Computed values

At the rVV10 level, C₁₂H₁₂N₂Te₂ [P1̄, #2] shows a mean electron effective mass of 0.99 electron masses.